compound  symmetry  case  functional  remark  surface semilocal ionisation energy [eV]  surface semilocal electron affinity [eV]
NaGaTe2  I-42d  (110) surface  r²SCAN+rVV10  about 0.5 eV more on a face of like energy  4.93  3.00
SrSiO3(100) surface  Cmcm  -  r²SCAN+rVV10  -  6.30  1.09